{"formula": "RbTl3U2S6", "sg": "C2/m, monoclinic", "xc": "r2SCAN+rVV10", "hole effective mass along b [m0]": 1.0, "m*h,∥c [m0]": 49}